{"compound": "BaMoO4(001) [I41/a]/SrTiO3(100) [Pm-3m] heterointerface", "method": "r2SCAN+rVV10 with HSE06 band edges", "valence offset (film less substrate) [eV]": -1.38, "conduction offset (film less substrate) [eV]": 0.813}
{"compound": "CaTe(100) [Fm-3m]/CaCd2Sb2(10-11) [P-3m1] heterointerface", "method": "r2SCAN+rVV10 with HSE06 band edges", "valence offset (film less substrate) [eV]": -1.19, "conduction offset (film less substrate) [eV]": 0.25}
{"compound": "ZrO2(210) [Pca21]/CuGaS2(101) [I-42d] heterointerface", "method": "r2SCAN+rVV10 with HSE06 band edges", "valence offset (film less substrate) [eV]": -3.30, "conduction offset (film less substrate) [eV]": 0.02}
{"compound": "NdOCl(001) [P4/nmm]/BaO(100) [Fm-3m] heterointerface", "method": "r2SCAN+rVV10 with HSE06 band edges", "remark": "4f levels left out", "valence offset (film less substrate) [eV]": -3.62, "conduction offset (film less substrate) [eV]": -0.903}
{"compound": "I-42d AgGaS2(101) on I-42d MgGeP2(101), fit 2", "method": "r2SCAN+rVV10 with dielectric-dependent hybrid r2SCAN band edges", "remark": "this method missed its lab check", "valence offset (film less substrate) [eV]": -0.58}
{"compound": "GeSe(001) [Pnma]/CaWO4(001) [I41/a] heterointerface", "method": "r2SCAN+rVV10 with HSE06 band edges", "valence offset (film less substrate) [eV]": 3.41, "conduction offset (film less substrate) [eV]": -0.841}
{"compound": "P-4m2 AlInAs2(112) [zincblende (110)] on I-43d Bi4Si3O12(110)", "method": "r2SCAN+rVV10 with HSE06 band edges", "valence offset (film less substrate) [eV]": 2.24}
{"compound": "TcP3(100) [Pnma]/InSe(0001) [P-6m2] heterointerface", "method": "r2SCAN+rVV10 with HSE06 band edges", "valence offset (film less substrate) [eV]": 0.16, "conduction offset (film less substrate) [eV]": 0.01}